Computed values

We ran r2SCAN on a (01-12)-oriented surface of Cu₂Cr₃GeS₈ in R-3m (terminated by Cr₂S₄ over Cu and, on the other side, terminated by Cu over CrGeS₄) and found that its mean surface energy γ is 0.67 J/m2 and its mean tensile surface stress averaged over in-plane directions is 0.4 N/m.

When the (10-10) surface of CePt2B in P6222 (ending in half a plane of Pt over CeB and, on the other side, ending in half a plane of Pt over Pt) is calculated with r2SCAN, the mean surface energy γ is 1.49 J/m2 and the mean tensile surface stress averaged over in-plane directions is 1.1 N/m.

When a (001)-oriented surface of Zn₂MoO₄(TeO₃) in P2₁ (terminated by ZnO over O and, on the other side, terminated by Te over O) is calculated with r2SCAN, the mean surface energy γ is 0.60 J/m2, the occupied surface-state energy referenced to the valence band top is 0.29 eV, the empty surface state depth below EC is 0.31 eV and the mean tensile surface stress averaged over in-plane directions is -0.7 N/m.

We ran r2SCAN on the (111) surface of Sr2Pd2Al in Fdd2 (ending in half a plane of SrPd over Sr) and found that its mean surface energy γ is 0.81 J/m2 and its mean tensile surface stress averaged over in-plane directions is 0.8 N/m.

We ran r2SCAN on the (01-1) surface of CaH4As2O8 in P-1 (ending in H (out of HO) over O (out of HO), O, half a plane of H, As, H (out of HO), O, O (out of HO) and O) and found that its mean surface energy γ is 0.31 J/m2, its occupied surface-state energy referenced to the valence band top is 0.35 eV and its mean tensile surface stress averaged over in-plane directions is 0.3 N/m.

When the (100) surface of SrSi7N10 in Pc (ending in half a plane of Sr over N) is calculated with r2SCAN, the mean surface energy γ is 1.63 J/m2, the occupied surface-state energy referenced to the valence band top is 0.26 eV, the empty surface state depth below EC is 0.94 eV and the mean tensile surface stress averaged over in-plane directions is -1.2 N/m.

We ran r2SCAN on a (001)-oriented surface of Sc₂Mg₂PdPt₂Zn in P-4m2 (terminated by PtZn over ScMg and, on the other side, terminated by ScMg over PdPt) and found that its mean surface energy γ is 1.44 J/m2 and its mean tensile surface stress averaged over in-plane directions is 0.9 N/m.

When a (01-12)-oriented surface of Gd₅Fe₂B₆ in R-3m (terminated by a half layer of Fe over Gd and, on the other side, terminated by a half layer of Fe over 2 B) is calculated with r2SCAN, the mean surface energy γ is 1.65 J/m2 and the mean tensile surface stress averaged over in-plane directions is 1.3 N/m.

We ran r2SCAN on a (100)-oriented surface of MnFeCo₂ in P4/mmm (terminated by MnFe over 2 Co and, on the other side, terminated by 2 Co over MnFe) and found that its mean surface energy γ is 2.53 J/m2 and its mean tensile surface stress averaged over in-plane directions is 1.4 N/m.

We ran r2SCAN on a (110)-oriented surface of Y₂Sc₂O in P4/mmm (terminated by Sc₂O over 2 Y and, on the other side, terminated by 2 Y over Sc₂O) and found that its mean surface energy γ is 1.17 J/m2 and its mean tensile surface stress averaged over in-plane directions is 1.2 N/m.

We ran r2SCAN on the (01-11) surface of Ba5Ta4O15 in P-3m1 (ending in BaO2 over O and, on the other side, ending in O over Ba) and found that its mean surface energy γ is 1.06 J/m2, its occupied surface-state energy referenced to the valence band top is 0.78 eV and its mean tensile surface stress averaged over in-plane directions is 1.4 N/m.

We ran r2SCAN+U on a (001)-oriented surface of Mn₂FeWO₆ in P1 (terminated by Fe over 3 O and, on the other side, terminated by Mn over 3 O) and found that its mean surface energy γ is 0.67 J/m2, its empty surface state depth below EC is 0.16 eV and its mean tensile surface stress averaged over in-plane directions is -1.7 N/m.